Computed values

compound; symmetry; system; theory; remark; result
Ba3Ti2O7; Fmm2; holes; r2SCAN+SOC; The holes are so heavy that they may hop rather than move in bands, which the calculation assumes; "Seebeck coefficient at 600 K and a carrier concentration of 1e+18 cm⁻³ 841 μV K⁻¹; Seebeck coefficient at 600 K and a carrier concentration of 1e+19 cm⁻³ 643 μV K⁻¹; Seebeck coefficient at 600 K and a carrier concentration of 1e+20 cm⁻³ 445 μV K⁻¹; Seebeck coefficient at 600 K and a carrier concentration of 1e+21 cm⁻³ 246 μV K⁻¹"
LaMn2C2; Fddd; -; r²SCAN; -; band center ε_2p − EF of occupied C states -3.94 eV
SrPdSi3; I4mm; neutral Sr vacancy, Sr-rich; r²SCAN; -; "energy of formation with atoms fixed at their unrelaxed positions 3.78 eV; change in total magnetic moment 0.0 Bohr magnetons"
Ir2Al3; P-3m1; -; r²SCAN; -; "modulus of rigidity 76.4 GPa; modulus of elasticity 202 GPa; negative ratio of transverse to axial strain 0.32; calculated density 9.98 g/cm3; bulk modulus 186 GPa; universal elastic anisotropy index 0.24"
AgTaCl6; R-3; -; r2SCAN+rVV10 shifted to the HSE06 gap; -; "refractive index extrapolated to infinite wavelength 2.17; optical permittivity ε_opt 4.70; refractive index at 589 nm 2.32; long-wavelength birefringence 0.037; refractive-index anisotropy at 589 nm 0.057; Abbe coefficient 8.3"
NiIr; C2/m; -; r²SCAN; -; "small-sphere absorption in water over the 400–700 nm range 8.5 μm²/μm³; small-sphere absorption in water over the 700–1350 nm range 1.8 μm²/μm³"
Ba2Yb(BO3)2Cl; P21/m; -; r²SCAN; -; "spin splitting between the valence band edges 0.23 eV; E_CBM(opposite spin) − E_CBM 3.67 eV"
ScZrAs2; I41/amd; -; r²SCAN; -; "calculated density 5.84 g/cm3; energy relative to competing phases 12 meV/atom; E_coh 5.32 eV per atom; electronic DOS g(EF) 0.40 per eV per atom"
CH7N7O4; Pc; -; HSE06; -; "computed lowest direct bandgap 3.74 eV; computed SOC-corrected band gap 3.66 eV"
SrY2Ag2Al7; R-3m; -; r²SCAN; -; "plasma energy ħω_p 3.93 eV; RMS Fermi velocity 5.32 ×10⁵ m/s; ρλ 18.4 ×10⁻¹⁶ Ω m²; minimum plasma energy ħω_p 3.37 eV; highest plasma frequency ωp in any direction 4.18 eV; resistivity–mean free path product along the best axis 15.6 ×10⁻¹⁶ Ω m²"
FeNi9Si2; P4/mmm; -; r2SCAN+SOC; -; spin contribution to the magnetization 0.57 T
Pd(111)–caesium chloride-type RuSi(110) interface; -; -; r2SCAN+rVV10; this method failed its lab check; "interfacial work of separation 4.00 J/m²; work of adhesion (capped at twice the metal surface energy) 3.78 J/m²; contact angle 0 degrees"